First-principles data

Rb2ZnMnF6 (Fm-3m)
functional: r2SCAN with spin–orbit coupling
magnetic anisotropy energy density: -0.034 MJ/m³
magnetocrystalline anisotropy energy: -0.031 meV per magnetic atom

YMg6Hf (Cmmm)
functional: DFT-r2SCAN
NN Mg–Mg separation: 3.03 angstrom
shortest Mg–Hf bond length: 3.08 angstrom
shortest Y–Mg bond length: 3.13 angstrom